{"compound": "L12 ZrPt3", "method": "DFT-LDA", "unit-cell volume (4 atoms) [Å³]": 62.35}
{"compound": "Sr2MgP2", "space_group": "Cmc21", "method": "r²SCAN", "unit-cell volume [Å³]": 539.0, "number of formula units Z": 4, "volume per atom [Å³]": 26.95}